| Compound | Symmetry | Method | Result |
|---|---|---|---|
| TiZrIn | P63/mmc | PET-OMat-S (machine-learned potential) | conventional cell volume 123.4 Å³; number of atoms in the cell 6; volume per atom 20.56 Å³ |
| Cd4Hg2Se5Te | Cm | PBEsol | conventional cell volume 706.3 Å³; number of formula units Z 2 |